First-principles data

Calculations on Au at the Ru position (AuRu) in Nb-Ru-Cu compound NbRu2Cu in P4/mmm (1 of 16 replaced) with DFT (r2SCAN) yield a unit cell dimension a of 3.949 angstrom, a c lattice constant of 3.619 angstrom, a mean dopant-site bond length (CN = 12) of 2.764 angstrom and a change in cell volume per atom of 0.839 %.
With DFT (r2SCAN), we obtain for the Ti-Mn-Ga compound Ti2MnGa in P4/mmm a D(EF) of 0.29 per eV per atom.